First-principles data

crystal  symmetry  theory  remark  result
Ge6Si5C  P3m1  PBEsol  -  cell volume 237.2 Å³; number of formula units Z 1
Ag2PbBr4  C2/m  GFN1-xTB (tight binding)  -  unit cell volume (14 atoms) 422.8 Å³
Te3SeO8  Pm  r2SCAN+D3(BJ)  -  unit cell volume 180.8 Å³; number of formula units Z 1; volume per atom 15.07 Å³
Co6Al5Si  Cmmm  r2SCAN  doubtful  conventional cell volume 267.5 Å³; number of atoms in the cell 24
Sc6Co6NiAl16  Fm-3m  PBE  -  cell volume 1759 Å³; number of formula units Z 4; volume per atom 15.16 Å³
K5Sc3F14  P4/mnc  r2SCAN  -  cell volume V 720.7 Å³; number of formula units Z 2; volume per atom 16.38 Å³
LiIn2AlCl6  Fm-3m  HSE06  -  cell volume V 950.0 Å³; number of atoms in the cell 40
W2Fe3Si  P63/mmc  r2SCAN  -  cell volume V 151.7 Å³; number of formula units Z 2